DFT results

the (112̄1) hexagonal NbSi₂ surface was studied in r2SCAN (remark: on (11−21), with the saddle 0.27 eV below the gas), where its activation barrier Ea for dissociative adsorption of H₂O(g) calculated with the r2SCAN functional equals 0.00 eV.